First-principles data

1. Cs3Ag2ScF9 [P-3m1]: r²SCAN Curie temperature (Tc) 135 K, magnetic transition temperature from mean-field theory (MFT) 357 K, Curie-Weiss temperature θCW 357 K, magnon band width 825 meV